{"formula": "In₃Ni₂", "sg": "P3̄m1, No. 164", "case": "+1.5% [112̄0] uniaxial strain", "xc": "PBEsol+DMFT", "electronic heat capacity coefficient [mJ/(mol K²)]": 5.260}
{"formula": "Co₈Y₃CaP₈", "sg": "P4/mmm, No. 123", "xc": "DFT-r2SCAN", "convex hull distance ΔE_hull [meV atom⁻¹]": 0.0, "atomisation energy per atom [eV per atom]": 4.96, "density of states at the Fermi level [per eV per atom]": 0.37, "unrenormalized Sommerfeld coefficient γ0 [mJ/(mol K²)]": 17.4, "density ρ [g/cm3]": 6.18}
{"formula": "BiHfMg", "sg": "P4/nmm, No. 129", "xc": "DFT-r2SCAN", "convex hull distance ΔE_hull [meV atom⁻¹]": 0.0, "atomisation energy per atom [eV per atom]": 3.76, "density of states at the Fermi level [per eV per atom]": 0.24, "unrenormalized Sommerfeld coefficient γ0 [mJ/(mol K²)]": 1.74, "density ρ [g/cm3]": 9.54, "formation energy with SOC [eV per atom]": -0.279}
{"formula": "PdBa₄SI₂", "sg": "P2/m, No. 10", "xc": "r2SCAN+rVV10", "convex hull distance ΔE_hull [meV atom⁻¹]": 29, "atomisation energy per atom [eV per atom]": 3.97, "density of states at the Fermi level [per eV per atom]": 0.51, "unrenormalized Sommerfeld coefficient γ0 [mJ/(mol K²)]": 9.68, "density ρ [g/cm3]": 5.06, "formation energy with SOC [eV per atom]": -1.547}
{"formula": "W₂NbTa", "sg": "Fm3̄m, No. 225", "xc": "PBEsol+DMFT", "electronic heat capacity coefficient [mJ/(mol K²)]": 6.596}
{"formula": "Co₂VTiSb₂", "sg": "P4̄m2, No. 115", "xc": "PBEsol+DMFT", "electronic heat capacity coefficient [mJ/(mol K²)]": 45.714}
{"formula": "SrBa₃N₂F₂", "sg": "Cm, No. 8", "xc": "DFT-r2SCAN", "lattice vibrational entropy at 50 K [J/(mol K)]": 39.2, "lattice vibrational entropy at 100 K [J/(mol K)]": 111.2, "lattice vibrational entropy at 200 K [J/(mol K)]": 220.8, "lattice vibrational entropy at 298 K [J/(mol K)]": 293.6, "lattice vibrational entropy at 600 K [J/(mol K)]": 428.0, "lattice vibrational entropy at 1000 K [J/(mol K)]": 528.8}
{"formula": "GaFeNiO₄", "sg": "Imma, No. 74", "xc": "r2SCAN+U", "lattice vibrational entropy at 50 K [J/(mol K)]": 3.5, "lattice vibrational entropy at 100 K [J/(mol K)]": 21.0, "lattice vibrational entropy at 200 K [J/(mol K)]": 70.7, "lattice vibrational entropy at 298 K [J/(mol K)]": 117.6, "lattice vibrational entropy at 600 K [J/(mol K)]": 221.9, "lattice vibrational entropy at 1000 K [J/(mol K)]": 307.3}
{"formula": "Ni₃Sn₂ with 1/12 of the Ni sublattice occupied by Co", "xc": "DFT-r2SCAN", "volume change on formation from the elements [%]": -14.2, "ΔfH [eV/atom]": -0.235, "signed distance to the convex hull of competing phases (negative if stable) [eV/atom]": 0.019}
{"formula": "Mo₂W₂Ta", "sg": "R3̄m, No. 166", "case": "(0001) slab, 4.6 Å thick layer", "xc": "PBEsol+DMFT", "electronic heat capacity coefficient [mJ/(mol K²)]": 24.095}
{"formula": "Zn₃Pt₄PdLa₂", "sg": "P4̄m2, No. 115", "xc": "DFT-r2SCAN", "convex hull distance ΔE_hull [meV atom⁻¹]": 76, "atomisation energy per atom [eV per atom]": 4.77, "density of states at the Fermi level [per eV per atom]": 0.42, "unrenormalized Sommerfeld coefficient γ0 [mJ/(mol K²)]": 9.8, "density ρ [g/cm3]": 11.78, "formation energy with SOC [eV per atom]": -0.836}
{"formula": "half-Heusler PtYSb", "xc": "PET-OMAD-S (machine-learned potential)", "mean linear expansion coefficient α at 300 K [ppm/°C]": 9.222, "thermodynamic Grüneisen parameter γth at 300 K": 1.704, "heat capacity at constant pressure (300 K) [J/(mol K)]": 73.17, "entropy (298.15 K) [J/(mol K)]": 116.40}
{"formula": "ScSe5", "sg": "Cmcm", "xc": "r2SCAN+rVV10", "convex hull distance ΔE_hull [meV atom⁻¹]": 128, "atomisation energy per atom [eV per atom]": 3.65, "density of states at the Fermi level [per eV per atom]": 0.22, "unrenormalized Sommerfeld coefficient γ0 [mJ/(mol K²)]": 3.12, "density ρ [g/cm3]": 4.73}
{"formula": "Zn₅CuLa₂", "sg": "Cmcm, No. 63", "xc": "DFT-r2SCAN", "convex hull distance ΔE_hull [meV atom⁻¹]": 49, "atomisation energy per atom [eV per atom]": 2.70, "density of states at the Fermi level [per eV per atom]": 0.73, "unrenormalized Sommerfeld coefficient γ0 [mJ/(mol K²)]": 13.68, "density ρ [g/cm3]": 6.87}
{"formula": "Bi₂Pd₇Te₂", "sg": "C2/m, No. 12", "xc": "DFT-r2SCAN", "convex hull distance ΔE_hull [meV atom⁻¹]": 70, "atomisation energy per atom [eV per atom]": 3.69, "density of states at the Fermi level [per eV per atom]": 0.27, "unrenormalized Sommerfeld coefficient γ0 [mJ/(mol K²)]": 7.0, "density ρ [g/cm3]": 10.78, "formation energy with SOC [eV per atom]": -0.219}
{"formula": "SnIn₃La₈", "sg": "Pmmn, No. 59", "xc": "DFT-r2SCAN", "convex hull distance ΔE_hull [meV atom⁻¹]": 2, "atomisation energy per atom [eV per atom]": 4.05, "density of states at the Fermi level [per eV per atom]": 0.74, "unrenormalized Sommerfeld coefficient γ0 [mJ/(mol K²)]": 20.9, "density ρ [g/cm3]": 6.59, "formation energy with SOC [eV per atom]": -0.561}